orthorhombic CdZn$_3$Se$_4$ (No. 38), (001)-oriented surface, terminated by half a plane of CdZn, with 2 Se beneath, from the bulk band edges by r2SCAN+rVV10 => surface ionization energy 5.51 eV
orthorhombic potassium trisulfide (No. 36), (100)-oriented surface, 10.8 Å thin film by r²SCAN => surface ionization energy 4.89 eV
CaAl2Ge2O8 (P-3), (10-11) surface, ending in O over Al, from the bulk band edges by r²SCAN => surface ionization energy 8.10 eV
orthorhombic MgCdTe$_2$ (No. 26), (110)-oriented surface, 7.9 Å thin film by HSE06 => surface ionization energy 6.09 eV
monoclinic bismuth selenide (No. 11), (101)-oriented surface, Bi$_2$Se$_3$-terminated, with Bi$_2$Se$_3$ beneath, from the bulk band edges by r2SCAN+rVV10 => surface ionization energy 5.30 eV
triclinic CeHf$_7$O$_{16}$ (No. 2), (11-3)-oriented surface, terminated by 4 O, with 4 O and 3 O beneath, from the bulk band edges by r²SCAN => surface ionization energy 7.07 eV
monoclinic lanthanum sulfate (No. 15), (001)-oriented surface, terminated by half a plane of O, with O beneath, from the bulk band edges by r²SCAN => surface ionization energy 7.67 eV
high-temperature hexagonal barium aluminate, (0001)-oriented surface, Al-terminated, with 3 O beneath, from the bulk band edges by HSE06 => surface ionization energy 7.08 eV
orthorhombic barium metaniobate (No. 20), (010)-oriented surface, terminated by 4 O, with 2 O beneath, from the bulk band edges by r²SCAN => surface ionization energy 6.26 eV
orthorhombic Ba$_4$InIrO$_8$ (No. 65), (111)-oriented surface, O-terminated, with 2 Ba beneath, from the bulk band edges by HSE06 => surface ionization energy 3.46 eV
CsAgSnCl6 (P312), (11-20) surface, 10.2 Å film by r²SCAN => surface ionization energy 6.57 eV
rhombohedral Ga$_3$AlO$_6$ (No. 148), (01-12)-oriented surface, terminated by 2 O, with GaAl, 2 O and 2 Ga beneath, from the bulk band edges by HSE06 => surface ionization energy 9.15 eV
hexagonal Rb$_3$Nb$_2$Br$_9$ (No. 194), (10-10)-oriented surface, Br-terminated, with half a plane of Rb and 4 Br beneath, from the bulk band edges by HSE06 => surface ionization energy 4.82 eV
monoclinic Cs$_2$Al$_2$P$_2$S (No. 12), (010)-oriented surface, 9.9 Å thin film by TASK => surface ionization energy 3.56 eV